DFT results

[SOGGA] MgNa2SnS4 (P-42m): unit-cell volume (8 atoms) = 204.7 Å³
[PET-OMAD-S (machine-learned potential)] Cs₂TlBiBr₆ (Fm3̄m, No. 225): unit-cell volume (Z = 4) = 1637 Å³